| crystal | symmetry | functional | remark | result |
|---|---|---|---|---|
| trigonal CrN6NbSi4 | P-3m1, trigonal | DFT-PBEsol | - | unit cell volume (12 atoms) 107.8 Å³ |
| monoclinic FeO6Tb2V | P21/c, monoclinic | PBE+U | - | conventional cell volume (20 atoms) 233.8 Å³ |
| rutile SnO2 | P42/mnm | DFT-PBEsol | - | cell volume 73.06 Å³; number of atoms in the cell 6; volume per atom 12.18 Å³ |
| trigonal Br6HfMg | P-31c, trigonal | r2SCAN+rVV10 | - | conventional cell volume (Z = 2) 474.2 Å³; volume per atom 29.64 Å³ |
| orthorhombic ordered Mg0.25Zn0.75F2 | Immm, orthorhombic | PET-MAD-S 1.6+D3(BJ) (machine-learned potential) | - | volume of the conventional unit cell (24 atoms) 270.4 Å³; volume per atom 11.26 Å³ |
| monoclinic C2HfN2Ti3 | C2/m, monoclinic | DFT (r2SCAN) | - | unit cell volume 166.4 Å³; number of atoms in the cell 16 |
| monoclinic AgCoF4 | P21/c, monoclinic | r2SCAN+U | - | unit cell volume 151.1 Å³; number of formula units Z 2 |
| BaCaCu2Si2 | P-3m1 | N12 | doubtful: it relaxed to a cell whose proportions differ from the given one's by over 8% | unit cell volume 126.7 Å³; number of atoms in the cell 6 |
| orthorhombic Ge6PbSi | Amm2, orthorhombic | SevenNet-0 (machine-learned potential) | - | conventional cell volume 412.7 Å³; number of formula units Z 2 |
| triclinic C6H15Cl2N | P-1, triclinic | r2SCAN+rVV10 | - | unit cell volume 434.4 Å³; number of formula units Z 2 |
| trigonal LiLuSTe | P3m1, trigonal | PET-OMAD-S+D3(BJ) (machine-learned potential) | - | unit cell volume (4 atoms) 95.03 Å³; volume per atom 23.76 Å³ |
| SnO | Pmn21 | PBE+D3(BJ) | - | cell volume V (4 atoms) 74.16 Å³; volume per atom 18.54 Å³ |
| cubic F6LiRb2Y | Fm-3m, cubic | hybrid DFT (HSE06) | - | unit cell volume (40 atoms) 637.6 Å³ |
| AuVSe3 | P2/m | r2SCAN+rVV10 | - | unit cell volume (10 atoms) 240.6 Å³ |
| hexagonal Ni3W4 | P6/mmm, hexagonal | DFT (LDA) | - | unit cell volume 90.74 Å³; number of formula units Z 1 |
| tetragonal AlCoCuW | P4mm, tetragonal | MACE-MPA-0 (machine-learned potential) | doubtful: it relaxed to a cell whose proportions differ from the given one's by over 8% | volume of the unit cell (4 atoms) 52.17 Å³; volume per atom 13.04 Å³ |
| orthorhombic Sn5Sr | Immm, orthorhombic | DFT (r2SCAN) | - | unit cell volume 355.0 Å³; number of atoms in the cell 12; volume per atom 29.58 Å³ |
| MgScZrIr | F-43m | DFT-PBEsol | - | cell volume V (Z = 4) 293.3 Å³ |
| tetragonal Co3Ge2Nb | P4/mmm, tetragonal | DFT-PBEsol | - | conventional cell volume (6 atoms) 73.96 Å³ |
| rhombohedral O8Sc4Sr3 | R-3m, rhombohedral | DFT (r2SCAN) | - | unit cell volume (hexagonal axes, 45 atoms) 622.4 Å³; volume per atom 13.83 Å³ |
| tetragonal MnP3Pt7Sr2 | I-4m2, tetragonal | DFT (r2SCAN) | - | unit cell volume (26 atoms) 453.7 Å³; volume per atom 17.45 Å³ |
| monoclinic CdCu2S2Se2Ti | C2, monoclinic | r2SCAN+rVV10+SOC | - | unit cell volume 341.1 Å³; number of formula units Z 2 |
| rhombohedral Ag2Br6U | R-3, rhombohedral | r2SCAN+U | - | unit cell volume (hexagonal axes, 27 atoms) 855.4 Å³ |
| Y2Au2SO3 | Pm | DFT (r2SCAN) | - | unit cell volume 145.9 Å³; number of atoms in the cell 8 |
| monoclinic Cr8GeSi13 | Cm, monoclinic | DFT-PBE | - | cell volume V 567.2 Å³; number of formula units Z 2 |
| monoclinic AlO6ScY2 | C2/m, monoclinic | SevenNet-0+D3(BJ) (machine-learned potential) | - | unit-cell volume (Z = 2) 227.4 Å³ |
| γ-silicon nitride | - | DFT-PBE | - | volume of the conventional unit cell (56 atoms) 472.3 Å³ |
| monoclinic Al3As2BNP | Cm, monoclinic | DFT (r2SCAN) | - | cell volume V (16 atoms) 265.7 Å³ |
| tetragonal CuLaSnTe | P4/nmm, tetragonal | DFT-PBEsol | - | unit-cell volume (8 atoms) 193.4 Å³ |
| Mo2SSe3 | P3m1 | rev-vdW-DF2 | - | unit-cell volume 118.8 Å³; number of formula units Z 1 |
| hexagonal GaN2Ta | P63/mmc, hexagonal | DFT (r2SCAN) | - | volume of the unit cell (Z = 2) 79.76 Å³ |
| Sr2Ir3O9 | Cmcm | SCAN | - | volume of the conventional unit cell 717.4 Å³; number of formula units Z 4; volume per atom 12.81 Å³ |